Calculated properties

OsNaRbF6 (P312)
functional: r²SCAN shifted to the HSE06 gap
theoretical onset above band gap: 0.03 eV
onset of direct absorption at 10 per μm: 7.11 eV
direct absorption at 589 nm: 0.00 per μm
efficiency of an ideal solar cell 0.5 μm thick by direct absorption: 2.2 %

Rh3Ra2O8 (P-1)
functional: r²SCAN shifted to the HSE06 gap
theoretical onset above band gap: 0.11 eV
onset of direct absorption at 10 per μm: 1.63 eV
direct absorption at 589 nm: 44 per μm
efficiency of an ideal solar cell 0.5 μm thick by direct absorption: 27.5 %

CdZnGeSe4 (I-4)
functional: r²SCAN+rVV10 shifted to the HSE06 gap
theoretical onset above band gap: 0.06 eV
onset of direct absorption at 10 per μm: 2.69 eV
direct absorption at 589 nm: 2.2 per μm
efficiency of an ideal solar cell 0.5 μm thick by direct absorption: 23.2 %

Bi2Ca2KCs (P4mm)
functional: r²SCAN+rVV10 shifted to the HSE06 gap
theoretical onset above band gap: 0.23 eV
onset of direct absorption at 10 per μm: 2.30 eV
direct absorption at 589 nm: 4.9 per μm
efficiency of an ideal solar cell 0.5 μm thick by direct absorption: 24.4 %